DFT results

| Formula | Space group | System | Theory | Remark | Result |
|---|---|---|---|---|---|
| monoclinic SrBiO₃ | C2/c, #15 | Hᵢ defect | r²SCAN with HSE06 band edges | further charges may be stable | transition level above valence band (+1/-1) 1.09 eV; transition level below conduction band (+1/-1) 0.30 eV |
| As2O5 | P212121 | As vacancy, site 4a at 0.12 0.65 0.9 | HSE06 | - | transition level above valence band (+1/0) 1.97 eV; transition level below conduction band (+1/0) 1.79 eV; transition level above valence band (0/-1) 2.38 eV; transition level below conduction band (0/-1) 1.39 eV; transition level above valence band (-1/-3) 3.08 eV; transition level below conduction band (-1/-3) 0.68 eV |
| monoclinic Ba₂SiSe₄ | P2₁/m, #11 | Al_Si defect | HSE06 | further charges may be stable | transition level above valence band (+1/0) 0.38 eV; transition level below conduction band (+1/0) 2.87 eV; transition level above valence band (0/-1) 0.61 eV; transition level below conduction band (0/-1) 2.64 eV |
| 2H-BaNiO₃ | - | Y_Ba defect | r²SCAN with HSE06 band edges | - | transition level above valence band (+1/0) 2.27 eV; transition level below conduction band (+1/0) 0.98 eV |
| NASICON-type RbZr₂(PO₄)₃ | - | Cl_O defect, crystallographic site 36f, atomic coordinates (0.05, 0.21, 0.2) | r²SCAN with HSE06 band edges | - | transition level above valence band (+1/-1) 4.17 eV; transition level below conduction band (+1/-1) 2.15 eV |
| tetragonal Ca₃Al₂O₆ | I4/mmm, #139 | Caᵢ defect | r²SCAN with HSE06 band edges | further charges may be stable | transition level above valence band (+2/+1) 3.31 eV; transition level below conduction band (+2/+1) 0.90 eV; transition level above valence band (+1/0) 3.75 eV; transition level below conduction band (+1/0) 0.46 eV |
| AlN | - | Wᵢ defect | DD-RSH-CAM | further charges may be stable | transition level above valence band (+4/+3) 1.67 eV; transition level below conduction band (+4/+3) 4.80 eV; transition level above valence band (+3/+2) 2.52 eV; transition level below conduction band (+3/+2) 3.95 eV |
| 2H-MoSe₂ | P6₃/mmc, #194 | Se_Mo defect | DD-RSH-CAM | further charges may be stable; The perfect crystal gains by a distortion that a defect or a carrier set off in another calculation, so it is probably unstable at 0 K, and these numbers are for the undistorted form | transition level above valence band (0/-1) 0.73 eV; transition level below conduction band (0/-1) 0.72 eV |
| orthorhombic Sr₂BN₂F | Pnma, #62 | Be_B defect | r²SCAN with HSE06 band edges | - | transition level above valence band (0/-1) 1.03 eV; transition level below conduction band (0/-1) 2.71 eV |
| 3C-SiC | F-43m, #216 | Pdᵢ defect | r²SCAN with HSE06 band edges | further charges may be stable | transition level above valence band (+2/+1) 0.35 eV; transition level below conduction band (+2/+1) 1.88 eV; transition level above valence band (+1/0) 1.13 eV; transition level below conduction band (+1/0) 1.10 eV |
| hexagonal GaS | P-6m2, #187 | P_S defect, crystallographic position 2i, (x, y, z) = (2/3, 1/3, 0.15) | HSE06 | - | transition level above valence band (0/-1) 0.54 eV; transition level below conduction band (0/-1) 1.86 eV |
| orthorhombic Ag₂SnSeS₂ | Cmc2₁, #36 | v_Ag defect | r²SCAN+rVV10 with HSE06 band edges | - | transition level above valence band (0/-1) 0.07 eV; transition level below conduction band (0/-1) 0.97 eV |
| rhombohedral KLaTe₂ | R-3m, #166 | Zr_La defect | r²SCAN+rVV10 with HSE06 band edges | further charges may be stable | transition level above valence band (+1/0) 1.53 eV; transition level below conduction band (+1/0) 0.67 eV |
| orthorhombic BiSbSe₃ | - | v_Bi defect | r²SCAN+rVV10 with HSE06 band edges | further charges may be stable | transition level above valence band (+1/-3) 0.67 eV; transition level below conduction band (+1/-3) 0.67 eV |
| Zn3In2Se6 | R3 | In on Zn's site | HSE06 | - | transition level above valence band (+1/0) 1.86 eV; transition level below conduction band (+1/0) 0.02 eV |
| anatase TiO₂ | I4₁/amd, #141 | Moᵢ defect | DD-RSH-CAM | - | transition level above valence band (+4/+3) 3.58 eV; transition level below conduction band (+4/+3) 1.06 eV |